First-principles data

DFT-r2SCAN gives orthorhombic Ga1 N1 O2 Zn2 (Cmc21) a conduction-band density-of-states effective mass of 0.19 m_e, an effective density of states in the conduction band at room temperature of 2.1e+18 per cm³, a splitting between the lowest and second-lowest conduction bands of 3.81 eV, a mh* of 1.9 m_e, an effective hole mass for density of states calculations of 2.5 m_e and a 300 K effective density of valence-band states NV of 9.8e+19 per cm³.

r²SCAN+rVV10 predicts that monoclinic Ac2 K3 Np1 S6 (C2/m) has a conduction-band density-of-states effective mass of 1.2 m_e, an effective density of states in the conduction band at room temperature of 3.1e+19 per cm³, a ΔE to next CB (same spin) of 0.01 eV, a mh* of 32 m_e, an effective hole mass for density of states calculations of 13 m_e and a 300 K effective density of valence-band states NV of 1.2e+21 per cm³.

DFT-r2SCAN predicts that monoclinic Cu2 Hf1 S2 Se1 (C2/m) has a conduction-band density-of-states effective mass of 1.1 m_e, an effective density of states in the conduction band at room temperature of 3e+19 per cm³, a splitting between the lowest and second-lowest conduction bands of 0.61 eV, a mh* of 0.87 m_e, an effective hole mass for density of states calculations of 1.3 m_e and a 300 K effective density of valence-band states NV of 3.7e+19 per cm³.

r²SCAN+rVV10 predicts that triclinic C20H14O4 (P-1) has a conduction-band density-of-states effective mass of 7.4 m_e, an effective density of states in the conduction band at room temperature of 5e+20 per cm³, a splitting between the lowest and second-lowest conduction bands of 0.01 eV, a mh* of 33 m_e, an effective hole mass for density of states calculations of 9.6 m_e and a 300 K effective density of valence-band states NV of 7.4e+20 per cm³.

r²SCAN+U predicts that rhombohedral Ce1 Mn1 Na1 O6 W1 (R3m) has a conduction-band density-of-states effective mass of 7.1 m_e, an effective density of states in the conduction band at room temperature of 4.8e+20 per cm³, a ΔE to next CB (same spin) of 0.06 eV, a mh* of 0.96 m_e, an effective hole mass for density of states calculations of 2.1 m_e and a 300 K effective density of valence-band states NV of 7.8e+19 per cm³.

r²SCAN+rVV10 gives monoclinic Cs1 H1 Se1 Si1 Te1 (Cm) a conduction-band density-of-states effective mass of 1.2 m_e, an effective density of states in the conduction band at room temperature of 3.4e+19 per cm³, a splitting between the lowest and second-lowest conduction bands of 2.11 eV, a mh* of 1.0 m_e, an effective hole mass for density of states calculations of 2.4 m_e and a 300 K effective density of valence-band states NV of 9.5e+19 per cm³.

DFT-r2SCAN predicts that Ba3CeTh2N6 (C2/m) has a conduction-band density-of-states effective mass of 1.1 m_e, an effective density of states in the conduction band at room temperature of 2.8e+19 per cm³, a splitting between the lowest and second-lowest conduction bands of 0.61 eV, a mh* of 0.70 m_e, an effective hole mass for density of states calculations of 2.2 m_e and a 300 K effective density of valence-band states NV of 8.1e+19 per cm³.

r²SCAN+U predicts that monoclinic F5 Mo1 Sn1 (C2/c) has a conduction-band density-of-states effective mass of 1.2 m_e, an effective density of states in the conduction band at room temperature of 3.1e+19 per cm³, a ΔE to next CB (same spin) of 0.38 eV, a mh* of 4.1 m_e, an effective hole mass for density of states calculations of 4.4 m_e and a 300 K effective density of valence-band states NV of 2.3e+20 per cm³.

DFT-r2SCAN gives rhombohedral ordered Hg0.5Cd0.5F3 (R-3) a conduction-band density-of-states effective mass of 17 m_e, an effective density of states in the conduction band at room temperature of 1.7e+21 per cm³, a ΔE to next CB (same spin) of 0.03 eV, a mh* of 5.9 m_e, an effective hole mass for density of states calculations of 15 m_e and a 300 K effective density of valence-band states NV of 1.5e+21 per cm³.

DFT-r2SCAN predicts that MgH2 (Pnma) has a conduction-band density-of-states effective mass of 1.4 m_e, an effective density of states in the conduction band at room temperature of 3.9e+19 per cm³, a splitting between the lowest and second-lowest conduction bands of 0.00 eV, a mh* of 0.59 m_e, an effective hole mass for density of states calculations of 1.1 m_e and a 300 K effective density of valence-band states NV of 3e+19 per cm³.

DFT-r2SCAN gives orthorhombic ordered Cs0.75K0.25Au (Pmmm) a conduction-band density-of-states effective mass of 0.31 m_e, an effective density of states in the conduction band at room temperature of 4.4e+18 per cm³, a splitting between the lowest and second-lowest conduction bands of 0.45 eV, a mh* of 0.22 m_e, an effective hole mass for density of states calculations of 0.21 m_e and a 300 K effective density of valence-band states NV of 2.4e+18 per cm³.

DFT-r2SCAN predicts that tetragonal Cu2 Lu1 O2 Se2 Tm1 (P4mm) has a conduction-band density-of-states effective mass of 0.24 m_e, an effective density of states in the conduction band at room temperature of 3e+18 per cm³, a splitting between the lowest and second-lowest conduction bands of 0.67 eV, a mh* of 0.80 m_e, an effective hole mass for density of states calculations of 2.9 m_e and a 300 K effective density of valence-band states NV of 1.2e+20 per cm³.

r²SCAN+U gives NaCoF3 (Cmcm) a conduction-band density-of-states effective mass of 34 m_e, an effective density of states in the conduction band at room temperature of 4.9e+21 per cm³, a ΔE to next CB (same spin) of 0.91 eV, a mh* of 12 m_e, an effective hole mass for density of states calculations of 16 m_e and a 300 K effective density of valence-band states NV of 1.7e+21 per cm³.

r²SCAN+U gives KPbNiF6 (P312) a conduction-band density-of-states effective mass of 3.0 m_e, an effective density of states in the conduction band at room temperature of 1.3e+20 per cm³, a ΔE to next CB (same spin) of 3.74 eV, a mh* of 7.4 m_e, an effective hole mass for density of states calculations of 12 m_e and a 300 K effective density of valence-band states NV of 1e+21 per cm³.

r²SCAN+rVV10 gives C15H11NS (Cmc21) a conduction-band density-of-states effective mass of 2.3 m_e, an effective density of states in the conduction band at room temperature of 8.8e+19 per cm³, a splitting between the lowest and second-lowest conduction bands of 0.13 eV, a mh* of 2.1 m_e, an effective hole mass for density of states calculations of 2.1 m_e and a 300 K effective density of valence-band states NV of 7.6e+19 per cm³.

r²SCAN+rVV10 predicts that cubic Ba6 S8 Zr1 (Fm-3m) has a conduction-band density-of-states effective mass of 1.6 m_e, an effective density of states in the conduction band at room temperature of 4.9e+19 per cm³, a splitting between the lowest and second-lowest conduction bands of 0.00 eV, a mh* of 1.4 m_e, an effective hole mass for density of states calculations of 5.2 m_e and a 300 K effective density of valence-band states NV of 3e+20 per cm³.

r²SCAN+rVV10 predicts that monoclinic Bi2 Er1 S6 Tl3 (C2/m) has a conduction-band density-of-states effective mass of 0.49 m_e, an effective density of states in the conduction band at room temperature of 8.5e+18 per cm³, a splitting between the lowest and second-lowest conduction bands of 0.96 eV, a mh* of 0.80 m_e, an effective hole mass for density of states calculations of 0.86 m_e and a 300 K effective density of valence-band states NV of 2e+19 per cm³.

r²SCAN+rVV10 predicts that triclinic C20H26FNO2 (P1) has a conduction-band density-of-states effective mass of 11 m_e, an effective density of states in the conduction band at room temperature of 9e+20 per cm³, a splitting between the lowest and second-lowest conduction bands of 0.39 eV, an effective hole mass for density of states calculations of 18 m_e, a 300 K effective density of valence-band states NV of 1.9e+21 per cm³ and an energy separation ΔE to the next valence band of 0.25 eV.

r²SCAN+rVV10 gives NaAg3Br4 (I-42m) a conduction-band density-of-states effective mass of 0.30 m_e, an effective density of states in the conduction band at room temperature of 4.1e+18 per cm³, a splitting between the lowest and second-lowest conduction bands of 2.64 eV, a mh* of 1.6 m_e, an effective hole mass for density of states calculations of 2.5 m_e and a 300 K effective density of valence-band states NV of 9.7e+19 per cm³.

DFT-r2SCAN predicts that triclinic Hf2 N2 O1 (P1) has a conduction-band density-of-states effective mass of 0.64 m_e, an effective density of states in the conduction band at room temperature of 1.3e+19 per cm³, a splitting between the lowest and second-lowest conduction bands of 0.68 eV, a mh* of 2.0 m_e, an effective hole mass for density of states calculations of 3.1 m_e and a 300 K effective density of valence-band states NV of 1.4e+20 per cm³.

DFT-r2SCAN gives monoclinic Fr2 O3 Th1 (C2/m) a conduction-band density-of-states effective mass of 0.36 m_e, an effective density of states in the conduction band at room temperature of 5.5e+18 per cm³, a splitting between the lowest and second-lowest conduction bands of 1.29 eV, a mh* of 2.3 m_e, an effective hole mass for density of states calculations of 5.2 m_e and a 300 K effective density of valence-band states NV of 3e+20 per cm³.

r²SCAN+rVV10 gives orthorhombic Ga1 K2 Li1 Sb2 (Ibam) a conduction-band density-of-states effective mass of 1.1 m_e, an effective density of states in the conduction band at room temperature of 2.7e+19 per cm³, a splitting between the lowest and second-lowest conduction bands of 1.30 eV, a mh* of 0.69 m_e, an effective hole mass for density of states calculations of 1.6 m_e and a 300 K effective density of valence-band states NV of 5.1e+19 per cm³.

r²SCAN+rVV10 predicts that triclinic C26H28N4O10 (P-1) has a conduction-band density-of-states effective mass of 5.8 m_e, an effective density of states in the conduction band at room temperature of 3.5e+20 per cm³, a splitting between the lowest and second-lowest conduction bands of 1.63 eV, a mh* of 9.6 m_e, an effective hole mass for density of states calculations of 8.0 m_e and a 300 K effective density of valence-band states NV of 5.6e+20 per cm³.

r²SCAN+rVV10 gives Rb2PaBr4Cl2 (C2/m) a conduction-band density-of-states effective mass of 10 m_e, an effective density of states in the conduction band at room temperature of 8.1e+20 per cm³, a ΔE to next CB (same spin) of 0.00 eV, an E_CBM(opposite spin) − E_CBM of 0.45 eV, an effective hole mass for density of states calculations of 20 m_e and a 300 K effective density of valence-band states NV of 2.3e+21 per cm³.